Formula  Symmetry  Method  Cp(300 K) from r2SCAN+U [J/(mol K)]
KMnBr3  Pnma  r2SCAN+U+rVV10, quasi-harmonic to first order, at constant pressure, with the electrons' part, if any  126.0
TiTaO4  P-42_1m  r2SCAN+U, quasi-harmonic to first order, at constant pressure, with the electrons' part, if any  114.0
Mg2NiTa2O8  C2/c  r2SCAN+U, quasi-harmonic to first order, at constant pressure, with the electrons' part, if any  243
spinel Fe2GeO4  -  r2SCAN+U, quasi-harmonic to first order, at constant pressure, with the electrons' part, if any  135.8